{"formula": "Nb2AlCo5", "sg": "C222", "xc": "MACE-MPA-0 (machine-learned potential)", "unit cell volume [Å³]": 205.1, "number of formula units Z": 2, "volume per atom [Å³]": 12.82}
{"formula": "N3Nb4Ta2", "sg": "C2/m", "xc": "PET-OMAD-S (machine-learned potential)", "unit cell volume [Å³]": 237.1, "number of atoms in the cell": 18}
{"formula": "BaPtTi", "sg": "P4/nmm", "xc": "r2SCAN", "unit cell volume (Z = 2) [Å³]": 159.7}
{"formula": "As3BiPd4", "sg": "Imm2", "xc": "r²SCAN+rVV10", "volume of the conventional unit cell [Å³]": 291.7, "number of atoms in the cell": 16}
{"formula": "CO2", "sg": "P42/mnm", "xc": "CHGNet 0.3.0+D3(BJ) (machine-learned potential)", "unit cell volume [Å³]": 94.13, "number of atoms in the cell": 6, "volume per atom [Å³]": 15.69}
{"formula": "O14Rb3V5", "sg": "P31m", "xc": "r²SCAN+rVV10", "cell volume V (22 atoms) [Å³]": 334.6, "volume per atom [Å³]": 15.21}
{"formula": "Au5Ag2", "sg": "C2/c", "xc": "PBEsol", "cell volume V [Å³]": 473.5, "number of atoms in the cell": 28, "volume per atom [Å³]": 16.91}
{"formula": "GaW4", "sg": "Fmmm", "xc": "r2SCAN", "unit cell volume [Å³]": 638.4, "number of formula units Z": 8, "volume per atom [Å³]": 15.96}
{"formula": "GaHg2NaS4", "sg": "I-42m", "xc": "HSE06", "volume of the unit cell [Å³]": 393.6, "number of atoms in the cell": 16, "volume per atom [Å³]": 24.60}
{"formula": "O2Si", "sg": "I4/mmm", "xc": "rigid-ion Morse (force field)", "cell volume [Å³]": 423.6, "number of atoms in the cell": 24, "volume per atom [Å³]": 17.65}
{"formula": "CuIrS4Sn", "sg": "Imma", "xc": "r2SCAN", "volume of the unit cell (Z = 4) [Å³]": 526.3}
{"formula": "Cr2S5Y2", "sg": "P2/c", "xc": "r²SCAN+rVV10", "volume of the conventional unit cell [Å³]": 710.3, "number of atoms in the cell": 36}
{"formula": "chalcopyrite As2CdSi", "sg": "I-42d", "xc": "rev-vdW-DF2", "cell volume [Å³]": 387.7, "number of formula units Z": 4, "volume per atom [Å³]": 24.23}
{"formula": "AlN", "sg": "F-43m", "xc": "PBE", "cell volume [Å³]": 85.36, "number of atoms in the cell": 8}
{"formula": "Cr4MnW", "sg": "Pmma", "xc": "PET-OMat-S (machine-learned potential)", "cell volume (Z = 2) [Å³]": 152.4}
{"formula": "NbO6Pb2Sc", "sg": "P4/mmm", "xc": "PBEsol", "unit cell volume [Å³]": 132.6, "number of formula units Z": 1, "volume per atom [Å³]": 13.26}